Simulation summary

Within r²SCAN, Ti3Ni12Ga in P-6m2 is found to have a magnetic moment of 0.04 μ_B/atom.

CsCaInO3 in Cmcm was studied in r²SCAN, where its me* (DOS) equals 0.40 m0, its effective conduction band density of states (300 K) equals 6.4e+18 per cm³, its spacing of the two lowest CBs equals 2.21 eV, its effective mass (holes) equals 1.7 m0, its density-of-states mass md* for holes equals 7.2 m0 and its Nv at 300 K equals 4.9e+20 per cm³.

Within r²SCAN, Rb2GeSi3O9 in P6_3/m (300 K) is found to have a median free path of the heat carriers of 31 nm, a κ-weighted median phonon speed of 3.0 km s⁻¹ and a κ-weighted median phonon relaxation time of 9.2 ps.

BaMg3Pb2 in C2/m was studied in r²SCAN, where its ρλ figure of merit along the worst transport axis equals 68.9 ×10⁻¹⁶ Ω m².

Within r²SCAN, NaRuO(PO4) in C2/c is found to have a calculated density of 4.36 g cm⁻³ and a cohesive energy of 5.07 eV per atom.

VPt2S6 in C2/m was studied in r2SCAN+D3(BJ) (remark: doubtful: the run may have ended in a false, metastable or unconverged electronic or spin state), where its magnetic moment equals 0.11 μ_B/atom.

K2ZnCr4O14·2H2O in P-1 was studied in r²SCAN, where its rigidity modulus equals 10.9 GPa, its tensile modulus equals 28.8 GPa, its transverse contraction ratio equals 0.32, its calculated density equals 2.80 g cm⁻³, its bulk modulus (K) equals 25.9 GPa and its Ranganathan–Ostoja-Starzewski anisotropy index equals 2.7.

NiRh2B2 in C2/c was studied in r²SCAN, where its abs. cross section per particle volume (small sphere in water, 400–700 nm) equals 15 μm²/μm³ and its abs. cross section per particle volume (small sphere in water, 700–1350 nm) equals 5.1 μm²/μm³.

Within r2SCAN+rVV10 with HSE06 band edges, L10 NbIr(101)/orthorhombic SrCaGe(001) (remark: this method failed a lab check: a barrier's change between two metals on one substrate) is found to have an electron barrier height of 0.538 eV and a hole barrier height of 0.318 eV.

RhIrPt6 in C2/m was studied in r²SCAN, where its average Bader charge of Rh equals 0.29 e, its average Bader charge of Ir equals 0.18 e and its average Bader charge of Pt equals -0.08 e.

LaY2Co4Ga2 in C2/m was studied in r²SCAN, where its compression modulus equals 85 GPa.

NaMg4Pd5 in P4/mmm was studied in r²SCAN, where its mean atoms-in-molecules (AIM) basin volume for Na equals 9.1 Å3, its mean atoms-in-molecules (AIM) basin volume for Mg equals 5.5 Å3 and its mean atoms-in-molecules (AIM) basin volume for Pd equals 26.3 Å3.

Within GGA-PBEsol, In4Al2NSbAs4 in Pm is found to have a lowest q = 0 optical phonon frequency ν_opt (minus sign if imaginary) of 31.95 cm⁻¹.

P-3m1 MgBr2(0001) on Fddd Sc2Se3(001) was studied in r2SCAN+rVV10, where its work of separation equals 0.199 J/m^2, its shortest interatomic distance across the interface equals 3.40 Å and its interface dipole barrier equals -0.400 eV.

Within r2SCAN+U+rVV10, MoBr3Cl in C2/m is found to have a magnetic polarization J of 0.17 T and a Fermi-level spin polarization of 100 %.

BaCuCrTe3 in P2_1/m was studied in r2SCAN+rVV10, where its root-mean-square displacement of Ba along one axis at 0 K equals 0.041 Å, its root-mean-square displacement of Cu along one axis at 0 K equals 0.053 Å, its root-mean-square displacement of Cr along one axis at 0 K equals 0.045 Å and its root-mean-square displacement of Te along one axis at 0 K equals 0.039 Å.

Tl2Ag2PuSe4 in C2/m was studied in HSE, where its calculated smallest valence-to-conduction band separation at the same k-point equals 1.03 eV.

NaCoF4 in P2_1/c was studied in HSE, where its calculated smallest valence-to-conduction band separation at the same k-point equals 4.43 eV.

MoAlSi in P3_212 was studied in r²SCAN, where its average vacancy-set energy equals 2.67 eV.

Bi(SO4)F in C2/m was studied in r²SCAN, where its Pugh's ratio B/G equals 4.05, its longitudinal sound velocity equals 4.15 km s⁻¹, its speed of sound (transverse waves) equals 1.79 km s⁻¹, its Debye sound velocity vD equals 2.02 km s⁻¹, its Debye temperature θD equals 246 K and its minimum lattice contribution to the thermal conductivity equals 0.72 W/(m K).

Within GGA-PBEsol, RbCdCl3 in P63/mmc (+1.5% biaxial strain in the (10-10) plane, other dimensions held) is found to have a calculated bandgap of 3.44 eV.

Within r²SCAN, Ag2BO2F in Cmcm is found to have an electron Fröhlich parameter αe of 3.51, a polaronic binding energy of a conduction electron of 97 meV, a polaron effective mass m*p (electron) of 1.6 m0, a hole Fröhlich coupling constant of 10.4 and an effective LO phonon energy ħω_LO of 27 meV.

the SrCuSF(101) surface in P4/nmm (outermost layer Sr, subsurface CuF, from the bulk band edges) was studied in r²SCAN, where its valence band maximum below the vacuum level equals 2.42 eV.

Within r2SCAN+U, MnV(PO4)2 in P1 is found to have a C11 of 208 GPa, a C12 of 102 GPa, a C13 of 107 GPa, a C22 of 235 GPa, a C23 of 92.5 GPa and a C33 of 199 GPa.

Within r2SCAN+rVV10, a-Si25.6Ba12.1Mg5.6O32.3N24.4 (remark: a learned potential made the glass; this method failed its lab check; its conductivities tend to be low) is found to have a κAF(100 K) of 0.324 W/(m K), a κAF(150 K) of 0.452 W/(m K), a κAF(200 K) of 0.543 W/(m K), a κAF(250 K) of 0.609 W/(m K), a κAF(400 K) of 0.723 W/(m K) and a κAF(500 K) of 0.762 W/(m K).

V2RuPt2 in C2/m was studied in r²SCAN, where its Vzz at the V nucleus equals 1.32 ×10²¹ V/m², its quadrupole asymmetry parameter for vanadium equals 0.15, its V quadrupolar coupling magnitude equals 1.66 MHz, its highest zero-field quadrupole resonance frequency of the V nuclei equals 0.356 MHz, its Vzz at the Ru nucleus equals -7.07 ×10²¹ V/m² and its quadrupole asymmetry parameter for ruthenium equals 0.87.

LaMgAuP2 in P3m1 was studied in r2SCAN+SOC (remark: The undoped crystal's own electrons and holes change the coefficient by 10 μV/K or more up to 10¹⁸ per cm³ at 600 K and up to 10¹⁹ at 900 K, and the second set's often at heavier doping and lower temperature too. Those values hang on the gap, and on giving electrons and holes the same relaxation time. r2SCAN usually makes a gap too narrow. HSE06 gives these bands a gap of 0.81 eV), where its S (undoped, τ ∝ 1/DOS, 600 K) equals 322 μV/K and its S (undoped, τ ∝ 1/DOS, 900 K) equals 225 μV/K.

K2RuTe3O12 in R-3m was studied in HSE, where its calculated smallest valence-to-conduction band separation at the same k-point equals 2.33 eV.

Within r²SCAN, Hf2Rh2In in P4/mbm is found to have a density of states at the Fermi level with spin-orbit coupling of 0.57 per eV per atom.

Within r²SCAN, AgAu5Zn4 in P4/mmm is found to have a compression modulus of 133 GPa.

Within PBEsol+D3, AsSeCl in C2/m is found to have an electron effective mass of 0.29 m0.

Within r²SCAN, AgIn6Sn in P-1 is found to have a compression modulus of 41 GPa.